OFR2 run on Ga4AsBi3 (space group #215) finished: unit-cell volume = 231.3 Å³, number of atoms in the cell = 8
r2SCAN+rVV10 run on Ag4P3 (space group #12) finished: unit-cell volume (56 atoms) = 1012 Å³
r2SCAN run on MoV (space group #221) finished: unit-cell volume (Z = 1) = 28.57 Å³
r2SCAN run on CaAg3Sn3 (space group #148) finished: unit-cell volume (hexagonal axes) = 991.6 Å³, number of formula units Z = 6, volume per atom = 23.61 Å³
r2SCAN+SOC run on HfZn3Al2Ga (space group #12) finished: unit-cell volume (Z = 2) = 248.7 Å³
HSEsol run on CsCuZnTiS4 (space group #3) finished: unit-cell volume = 222.4 Å³, number of formula units Z = 1
PBEsol run on Cu2Al (space group #62) finished: unit-cell volume (Z = 4) = 147.7 Å³, volume per atom = 12.31 Å³
r2SCAN run on HfPdZn2 (space group #216) finished: unit-cell volume = 252.5 Å³, number of atoms in the cell = 16
r2SCAN run on Ba4Ru3O10 (space group #64) finished: unit-cell volume = 1005 Å³, number of atoms in the cell = 68
PET-MAD-S 1.6 (machine-learned potential) run on SrGaAlTe4 (space group #125) finished: unit-cell volume = 463.6 Å³, number of formula units Z = 2
MS-B86bl run on CdTa2Mo (space group P4/mmm) finished: unit-cell volume = 71.12 Å³, number of atoms in the cell = 4
optB88-vdW run on Ba2GdInTe5 (space group #36) finished: unit-cell volume = 1324 Å³, number of formula units Z = 4
optB88-vdW run on monoclinic CuO finished: unit-cell volume (Z = 4) = 88.80 Å³
r2SCAN run on scheelite-type YTaO4 finished: unit-cell volume = 296.4 Å³, number of atoms in the cell = 24, volume per atom = 12.35 Å³
rVV10 run on InSiTe2S (space group #5) finished: unit-cell volume (20 atoms) = 584.0 Å³
r2SCAN run on MnTlAl2 (space group #139) (remark: not the ground state) finished: unit-cell volume (Z = 2) = 143.8 Å³